Simulation summary

We ran r2SCAN+rVV10 with HSE06 band edges on a fluorine dopant on a tellurium site in monoclinic Ba2GeTe2Se2 (#11) (crystallographic site 2e at (0.61, 0.25, 0.91), synthesis conditions most favoring the defect) and found that its formation energy (EF = Eg/2) is 1.46 eV. When monoclinic NaCoZrSe3 (#11) is calculated with r²SCAN, the E(VB) − E(VB−1) in the spin channel of the valence-band maximum is 0.29 eV. We ran r²SCAN on tetragonal Mn2Pt8P (#123) and found that its calculated band gap with SOC is 0.00 eV. When rock-salt MgSe (#225) is calculated with PBEsol, the volume is 20.2 A^3/atom. When hexagonal ScAuGe (#187) is calculated with r²SCAN, the λ_dip (reflectance) is 490 nm and the reflectivity at the dip is 49 %. We ran r2SCAN + SOC on TaSbO4 (Pnna) and found that its spin-splitting energy ΔE (VB) is 0.00 meV, its spin-splitting coefficient αVB is 0.00 eV Å, its conduction band spin-splitting energy is 0.00 meV and its linear spin-splitting coefficient of the conduction band is 0.00 eV Å. We ran MACE-MPA-0 (machine-learned potential) on hexagonal Sr2PdCuAs2 (#187) and found that its enthalpy of formation is -0.89 eV per atom. When AgInSe2(110) on InGaAs2(112) [zincblende (110)], lattice match 2 is calculated with r2SCAN+rVV10 with HSE06 band edges (remark: not checked against measurements), the VBO (AgInSe2 − InGaAs2) is -0.60 eV and the CBO (AgInSe2 − InGaAs2) is -0.28 eV.